formula, space group, functional, result
monoclinic ordered AgAlSe0.5S1.5, C2, r²SCAN, frequency of the strongest Raman-active phonon 272 cm^-1; percentage of the total Raman spectral area in the strongest line 41; scattering efficiency of the strongest Raman line 510 ×10⁻⁹ per cm per sr; spectrally integrated Raman efficiency (all bands) 1200 ×10⁻⁹ per cm per sr; average electronic dielectric constant 5.47
trigonal Ru2W3CN4, P3m1, PBEsol, volume 10.2 Å³/atom